Q: What does r2SCAN give for As2CdO7Pb (space group P-1, triclinic)?
A: The unit cell volume (Z = 2) is 306.9 Å³.

Q: What does r2SCAN give for Au4InSn (space group Cmmm, orthorhombic)?
A: The unit cell volume is 237.4 Å³ and the number of atoms in the cell is 12.